Simulation summary

formula & symmetry & system & functional & result \\
\hline
monoclinic BaTiGe$_2$O$_7$ & C2, #5 & at a temperature of 600 K & DFT-r2SCAN & lattice thermal conductivity along the a axis 2.1 W m-1 K-1; phonon thermal conductivity along b 1.4 W m-1 K-1; lattice thermal conductivity along the c axis 2.3 W m-1 K-1 \\
kesterite Ag$_2$ZnSnTe$_4$ & - & at a temperature of 300 K & r2SCAN+rVV10 & lattice thermal conductivity along the a axis 1.5 W m-1 K-1; phonon thermal conductivity along b 1.5 W m-1 K-1; lattice thermal conductivity along the c axis 1.4 W m-1 K-1 \\
monoclinic LiMn(SO$_4$)(OH) & P2$_1$/c, #14 & at a temperature of 300 K & r2SCAN+U & lattice heat conductivity 2.8 W m-1 K-1; phonon thermal conductivity of the isotopically pure crystal 2.8 W m-1 K-1; lattice thermal conductivity including grain-boundary scattering (100 nm grains) 2.2 W m-1 K-1; lattice contribution to the thermal diffusivity 1.1 mm²/s; isochoric heat capacity per unit volume 2.48 MJ/(m³ K) \\
orthorhombic Sr$_2$CaS$_3$ & Immm, #71 & at a temperature of 600 K & r2SCAN+rVV10 & lattice heat conductivity 4.3 W m-1 K-1; phonon thermal conductivity of the isotopically pure crystal 4.3 W m-1 K-1; lattice thermal conductivity including grain-boundary scattering (100 nm grains) 2.8 W m-1 K-1; lattice contribution to the thermal diffusivity 2.7 mm²/s; isochoric heat capacity per unit volume 1.58 MJ/(m³ K); heat-capacity-weighted phonon–phonon linewidth in per cent of frequency 3.1 \\